Computed values

| compound | symmetry | system | method | static permittivity entered in the AMSET transport calculation | effective polar-optical-phonon (POP) energy [meV] |
|---|---|---|---|---|---|
| Sn₂Zn₂SbP₃ | C2, no. 5 | - | phonons at Γ and the response to a field (r2SCAN+rVV10) | 14.5 | 37 |
| TlCuPSe3 | P21/c | - | phonons at Γ and the response to a field (r2SCAN+rVV10) | 23.3 | 7 |
| In₂MgCu₂S₅ | Cm, no. 8 | - | phonons at Γ and the response to a field (r2SCAN) | 10.2 | 35 |
| YScTe2Se2 | P-1 | temperature: 600, bands: hse06, carriers: electrons, doping: 19 | phonons at Γ and the response to a field (r2SCAN) | 27.1 | 24 |
| Cd₂MgTe₃ | Imm2, no. 44 | temperature: 600, bands: hse06, carriers: electrons, doping: 19 | phonons at Γ and the response to a field (r2SCAN+rVV10) | 9.2 | 22 |
| Ge₂Si₂IBr | P3m1, no. 156 | temperature: 300, bands: hse06, carriers: electrons, doping: 19 | phonons at Γ and the response to a field (r2SCAN+rVV10) | 8.5 | 13 |
| Sn₂BeMgAs₄ | I-4, no. 82 | - | phonons at Γ and the response to a field (r2SCAN+rVV10) | 13.1 | 30 |
| Bi₂Sr₂Te₅ | P-3m1, no. 164 | temperature: 600, carriers: electrons, doping: 19 | phonons at Γ and the response to a field (r2SCAN+rVV10) | 32.1 | 15 |
| GeSiS₄ | I-4, no. 82 | - | phonons at Γ and the response to a field (r2SCAN) | 7.6 | 40 |
| calcium oxide | - | temperature: 300, carriers: electrons, doping: 19 | phonons at Γ and the response to a field (r2SCAN+rVV10) | 13.5 | 71 |